Calculated properties

Ir3O5 (space group No. 6) by r2SCAN => cell volume per atom 10.9 Å3/atom